Computed values

Calculations on rhombohedral Bi2ZrLu [R-3m] with r2SCAN yield a unit cell volume (hexagonal axes) of 338.3 Å³, a number of formula units Z of 3 and a volume per atom of 28.19 Å³.
With r2SCAN+rVV10, we obtain for trigonal Co2Ni5Na2O14 [P-3] a unit cell volume of 675.5 Å³ and a number of atoms in the cell of 69.
Calculations on monoclinic TlAsP2S6 [P21] with PBEsol yield a unit cell volume of 468.7 Å³ and a number of atoms in the cell of 20.
Calculations on orthorhombic Pb3SnSe2Te2 [Fmm2] with r2SCAN+rVV10+SOC yield a unit cell volume (Z = 4) of 1010 Å³.